Ni<sub>2</sub>Co<sub>4</sub>Al<sub>3</sub> in #164 / r2SCAN+rVV10 / magnetic moment: 0.73 μ_B/atom
SiO<sub>2</sub>/HfO<sub>2</sub> (amorphous, oxide dipole layer with Tl/Sn = 75/25) / r2SCAN (remark: a learned potential made the glass) / additional thickness: 2.62 Å / (E − E<sub>crystalline</sub> oxide) per cation: -0.398 eV
MnTa2O6 in P42/mnm, (110) surface / HSE06, as a correction to r2SCAN+U+rVV10 / surface IP (HSE06): 7.35 eV / surface hybrid-functional (HSE06) electron affinity at the most stable facet: 4.18 eV
Y6Bi2As3Te in C2/m / r2SCAN+rVV10 / (ρλ)_max (worst transport axis): 46.3 ×10⁻¹⁶ Ω m²
RhIr<sub>5</sub>Al<sub>6</sub> in #65 / r2SCAN / elastic tensor component C<sub>11</sub>: 421 GPa / elastic tensor component C<sub>12</sub>: 143 GPa / elastic tensor component C<sub>13</sub>: 177 GPa / elastic tensor component C<sub>22</sub>: 420 GPa / elastic tensor component C<sub>23</sub>: 177 GPa / elastic tensor component C<sub>33</sub>: 375 GPa
TiMnFePt in #47, under uniaxial strain of +1.2% in the [001] direction / AM05 / density of states within about 0.2 eV of the Fermi energy: 0.727 states/eV per atom / ⟨v<sub>F</sub>⟩: 2.685 10⁵ m/s / spin polarization ratio near the Fermi energy: -23.50 % / largest on-site spin moment: 2.983 μ_B
Ti<sub>2</sub>TaAl<sub>3</sub> in #65 / PET-OMAD-S (machine-learned potential) / lowest ω<sub>opt</sub>(Γ) (< 0 if imaginary): 182.1 cm^-1
Tl<sub>2</sub>MgPu<sub>3</sub>O<sub>12</sub> in #2 / r2SCAN+U / computed direct gap E<sub>g</sub>^dir: 1.35 eV / computed band gap including spin-orbit coupling: 1.04 eV
CaSc<sub>2</sub>O<sub>4</sub> (calcium scandium oxide) in #62, holes / r2SCAN + SOC / thermopower at 600 K for a doping level of 1e+18 cm⁻³: 734 uV/K / thermopower at 600 K for a doping level of 1e+19 cm⁻³: 536 uV/K / thermopower at 600 K for a doping level of 1e+20 cm⁻³: 340 uV/K / thermopower at 600 K for a doping level of 1e+21 cm⁻³: 162 uV/K
Mg<sub>5</sub>AgGa<sub>2</sub> in #55 / r2SCAN (remark: metallic, and in good metals electrons carry most of the heat) / bulk/shear modulus ratio: 2.78 / longitudinal sound velocity v<sub>L</sub>: 4.42 km s⁻¹ / shear wave velocity: 2.18 km s⁻¹ / average sound speed v<sub>avg</sub>: 2.45 km s⁻¹ / Debye temperature θ<sub>D</sub>: 272 K / minimum phonon thermal conductivity: 0.68 W m⁻¹ K⁻¹
Ti<sub>4</sub>Ru<sub>3</sub>Zn in #47 / r2SCAN / V/N: 14.6 Å^3/atom
Sc<sub>2</sub>PdCuAl<sub>4</sub> in #38 / r2SCAN / real part of the dielectric constant at a wavelength of 633 nm: -2.8 / Im(ε) at 633 nm: 23